Task: estimate the r2SCAN meta-GGA result for Y2AuSi2 (space group P4/mbm, tetragonal).
Answer: DOS(E_F) 0.46 per eV per atom

Q: What does r2SCAN+rVV10 shifted to the HSE06 gap give for C10H8Br4CdN2 (space group P21/c)?
A: The long-wavelength limit of the optical refractive index n_∞ is 1.85, the electronic dielectric constant is 3.43, the refractive index at 589 nm is 1.90, the birefringence in the long-wavelength limit is 0.311, the birefringence at 589 nm is 0.344 and the V_d is 26.

Task: estimate the r2SCAN+rVV10 result for Rb3KS2 (space group P-4m2) (at 300 K).
Answer: median heat-carrier MFP 31 nm, median heat-carrier speed 1.7 km s⁻¹ and thermal-conductivity-weighted median phonon lifetime 16 ps

Task: estimate the r2SCAN meta-GGA result for the (101) facet of Na3GaAs2 (space group Ibam, orthorhombic).
Answer: surface energy σ 0.42 J m-2

Task: estimate the r2SCAN meta-GGA result for Tl2ZnSnO6 (space group Ibca, orthorhombic).
Answer: total magnetic moment per atom 0.00 μB/atom

Task: estimate the r2SCAN meta-GGA result for TiMo (space group Imma, orthorhombic).
Answer: 400–700 nm absorption cross section per volume of a sphere in water in the small-particle limit 10 μm²/μm³ and 700–1350 nm absorption cross section per volume of a sphere in water in the small-particle limit 4.8 μm²/μm³

Task: estimate the r2SCAN+rVV10 shifted to the HSE06 gap result for CsPaOBr4 (space group C2/m, monoclinic).
Answer: refractive index along the b axis at 589 nm 1.85, refractive index at 589 nm nearly normal to the bc plane 1.96 and refractive index n for 589 nm light polarised at 9° to the c axis 2.00

Task: estimate the HSE06 hybrid DFT result for Sr4CoIr3O12 (space group P-1).
Answer: max. abs. magnetic moment per Co atom (within atomic spheres) 2.69 μ_B, max. abs. magnetic moment per Ir atom (within atomic spheres) 0.93 μ_B and max. abs. magnetic moment per O atom (within atomic spheres) 0.29 μ_B

Q: What does DFT-LDA give for ZrHf2Se (space group Cmcm, orthorhombic)?
A: The near-Fermi-level density of states (DOS, window half-width ≈ 0.4 eV) is 0.649 states/eV per atom.

Q: What does PBEsol+U give for Sr2ZrMnO6 (space group Fm-3m, cubic) (remark: not the ground state)?
A: The largest on-site spin moment is 2.960 μ_B.

Task: estimate the r2SCAN meta-GGA result for CaNiAs (space group P6_3/mmc, hexagonal).
Answer: bare Drude plasma energy 4.53 eV, smallest principal value of unscreened ħω_p 1.65 eV, position of the lowest plasmon resonance 2.96 eV, width Δ(ħω) of the transparency band above the plasmon 0.00 eV, LSPR quality factor −ε′/ε″ (λ = 633 nm) 0.37 and solar absorptance of an opaque sample 49 %

Q: What does r2SCAN meta-GGA give for SrGa2P2 (space group R-3m) (at 300 K)?
A: The median heat-carrier MFP is 52 nm, the median heat-carrier speed is 2.8 km s⁻¹ and the thermal-conductivity-weighted median phonon lifetime is 16 ps.

Q: What does r2SCAN+rVV10 give for Y2BiSb (space group R-3m, rhombohedral)?
A: The V_zz(Y) is 0.00 ×10²¹ V/m², the V_zz(Bi) is 0.54 ×10²¹ V/m², the bismuth electric field gradient (EFG) asymmetry parameter is 0.00, the Bi NQCC (absolute value) is 5.51 MHz, the highest-frequency Bi NQR line is 0.918 MHz and the V_zz(Sb) is -0.39 ×10²¹ V/m².

Q: What does r2SCAN meta-GGA give for melt-quenched amorphous Co0.73Y0.19Hf0.08 (remark: a learned potential made the glass)?
A: The vibrational specific heat (harmonic, T = 500 K) is 0.329 kJ/(kg K) and the vibrational specific heat (harmonic, T = 600 K) is 0.331 kJ/(kg K).

Q: What does r2SCAN+rVV10 with HSE06 band edges give for La on Ca's site in Ca6Sb2AsP (space group P21/c) (site 4e at 0.14 0.19 0.44, in the growth that favours it most) (remark: further charges may be stable)?
A: The ΔH_f (E_F = E_VBM + E_g/2) is 0.56 eV.

Q: What does DD-r2SCANH give for zinc-blende MgSe (space group F-43m) (+0.75% biaxial strain in the (111) plane)?
A: The calculated E_g (direct) is 4.369 eV.
When unstrained MgSe (zinc blende, F-43m) is measured, the band gap is 4.05 eV (300 K).